When Ag<sub>3</sub>RuBr<sub>2</sub>F<sub>6</sub> (C2/m, No. 12) is calculated with r2SCAN, the average volume of silver atoms by Bader partitioning is 21.0 Å^3, the average volume of ruthenium atoms by Bader partitioning is 9.6 Å^3, the average volume of bromine atoms by Bader partitioning is 30.7 Å^3 and the average volume of fluorine atoms by Bader partitioning is 14.1 Å^3.